{"formula": "RhSn2", "sg": "Fm-3m", "xc": "PET-OMAD-S (machine-learned potential)", "longitudinal speed of sound in a polycrystal [km/s]": 3.993, "transverse speed of sound in a polycrystal [km/s]": 1.875, "elastic Debye temperature [K]": 227.8}
{"formula": "Li2Ga2S2TeSe", "sg": "C2, No. 5", "xc": "PBEsol", "longitudinal speed of sound in a polycrystal [km/s]": 4.042, "transverse speed of sound in a polycrystal [km/s]": 2.180, "elastic Debye temperature [K]": 256.4}
{"formula": "Sr3CaBi6", "sg": "C2", "xc": "r2SCAN", "longitudinal speed of sound in a polycrystal [km/s]": 2.867, "transverse speed of sound in a polycrystal [km/s]": 1.514, "elastic Debye temperature [K]": 154.2}
{"formula": "CuSn2", "sg": "Fm-3m, No. 225", "xc": "HSE12s", "longitudinal speed of sound in a polycrystal [km/s]": 3.311, "transverse speed of sound in a polycrystal [km/s]": 1.276, "elastic Debye temperature [K]": 152.6}
{"formula": "In4AsPSb2", "sg": "Cm, No. 8", "xc": "SevenNet-l3i5 (machine-learned potential)", "longitudinal speed of sound in a polycrystal [km/s]": 3.592, "transverse speed of sound in a polycrystal [km/s]": 1.869, "elastic Debye temperature [K]": 195.9}
{"formula": "BeHg3S4", "sg": "P-43m, No. 215", "xc": "BLYP", "longitudinal speed of sound in a polycrystal [km/s]": 3.550, "transverse speed of sound in a polycrystal [km/s]": 1.865, "elastic Debye temperature [K]": 213.6}
{"formula": "MgCoIrSn", "sg": "F-43m, No. 216", "xc": "MACE-MPA-0 (machine-learned potential)", "longitudinal speed of sound in a polycrystal [km/s]": 4.502, "transverse speed of sound in a polycrystal [km/s]": 2.277, "elastic Debye temperature [K]": 305.6}